r²SCAN run on SrLaPd2 (space group P4/mmm, #123) finished: cell volume V (Z = 1) = 101.6 Å³
r²SCAN run on K2AgCaF6 (space group P4/mmm, #123) finished: cell volume V = 167.7 Å³, number of formula units Z = 1
r²SCAN run on Cu2GaAlS4 (space group Ama2, #40) finished: cell volume V = 593.4 Å³, number of atoms in the cell = 32
r²SCAN run on RbAgTiF6 (space group P312, #149) finished: cell volume V (9 atoms) = 168.6 Å³